First-principles data

formula; symmetry; theory; Drude plasma energy ħΩ_p [eV]; root mean square (RMS) electron velocity on the Fermi surface [×10⁵ m/s]; ρλ [×10⁻¹⁶ Ω m²]; smallest principal plasma frequency [eV]; maximum plasma frequency [eV]; ρλ product along the best axis [×10⁻¹⁶ Ω m²]
GePd2SbSr; P4/nmm; DFT-r2SCAN; 4.97; 6.43; 13.4; 3.88; 5.44; 11.3